Computed values

## Na2NiOsO6 (P21/c)
r2SCAN+rVV10 results
largest atom-resolved magnetic moment: 1.58 Bohr magnetons
saturation magnetisation μ_0M_s: 0.00 T
FM stabilisation energy against the most favourable competing order: -66 meV per magnetic atom